DFT results

At the r2SCAN meta-GGA level, Ba2O4Rh in I41/acd, #142 (temp. 300 K) (remark: metallic, and in good metals electrons carry most of the heat; the lattice part leaves out scattering by electrons, so may be too high) shows a lattice thermal conductivity along the a axis within a single 100 nm grain of 2.5 W/(m·K), a κL along b in a single 100 nm grain of 2.5 W/(m·K) and a κL along c in a single 100 nm grain of 1.2 W/(m·K).
At the r2SCAN meta-GGA level, akimotoite (MgO3Si) in R-3, #148 (temp. 300 K) shows a lattice thermal conductivity along the a axis within a single 100 nm grain of 18 W/(m·K), a κL along b in a single 100 nm grain of 18 W/(m·K) and a κL along c in a single 100 nm grain of 12 W/(m·K).
According to r2SCAN meta-GGA, CdMg3O4 in Pmmm, #47 (temp. 300 K) has a lattice thermal conductivity along the a axis within a single 100 nm grain of 7.7 W/(m·K), a κL along b in a single 100 nm grain of 5.0 W/(m·K) and a κL along c in a single 100 nm grain of 3.8 W/(m·K).
At the r2SCAN meta-GGA level, Ca3Lu4O9 in R3 (at 600 K) shows a lattice thermal conductivity along the a axis within a single 100 nm grain of 1.7 W/(m·K), a κL along b in a single 100 nm grain of 1.7 W/(m·K) and a κL along c in a single 100 nm grain of 1.6 W/(m·K).
At the r2SCAN meta-GGA level, BaMnO6Rh in P312, #149 (temp. 600 K) shows a lattice thermal conductivity along the a axis within a single 100 nm grain of 3.0 W/(m·K), a κL along b in a single 100 nm grain of 3.0 W/(m·K) and a κL along c in a single 100 nm grain of 1.3 W/(m·K).
At the r2SCAN meta-GGA level, Mg2O4Sn in Pbam, #55 (temp. 600 K) shows a lattice thermal conductivity along the a axis within a single 100 nm grain of 3.5 W/(m·K), a κL along b in a single 100 nm grain of 3.1 W/(m·K) and a κL along c in a single 100 nm grain of 5.7 W/(m·K).
At the r2SCAN meta-GGA level, zircon-type CaCrO4 (temp. 600 K) shows a lattice thermal conductivity along the a axis within a single 100 nm grain of 2.0 W/(m·K), a κL along b in a single 100 nm grain of 2.0 W/(m·K) and a κL along c in a single 100 nm grain of 2.8 W/(m·K).
According to r2SCAN meta-GGA, orthorhombic Ca2Si (temp. 300 K) has a lattice thermal conductivity along the a axis within a single 100 nm grain of 1.9 W/(m·K), a κL along b in a single 100 nm grain of 2.0 W/(m·K) and a κL along c in a single 100 nm grain of 2.0 W/(m·K).
According to r2SCAN meta-GGA, MgO6PdSr3 in R-3c, #167 (temp. 600 K) has a lattice thermal conductivity along the a axis within a single 100 nm grain of 2.1 W/(m·K), a κL along b in a single 100 nm grain of 2.1 W/(m·K) and a κL along c in a single 100 nm grain of 3.0 W/(m·K).
At the r²SCAN+rVV10 level, Al2PSb in P-4m2, #115 (temp. 300 K) shows a lattice thermal conductivity along the a axis within a single 100 nm grain of 18 W/(m·K), a κL along b in a single 100 nm grain of 18 W/(m·K) and a κL along c in a single 100 nm grain of 9.8 W/(m·K).
At the r2SCAN meta-GGA level, Ca3IrN3 in Cmcm, #63 (temp. 300 K) shows a lattice thermal conductivity along the a axis within a single 100 nm grain of 3.3 W/(m·K), a κL along b in a single 100 nm grain of 3.2 W/(m·K) and a κL along c in a single 100 nm grain of 4.6 W/(m·K).